| Formula | Space group | Functional | Density [g/cm³] | Energy above competing phases [meV/atom] | Cohesive energy [eV/atom] |
|---|---|---|---|---|---|
| Mo$_{2}$Li$_{2}$Se$_{3}$ | P-1 | r2SCAN | 5.41 | 51 | 4.06 |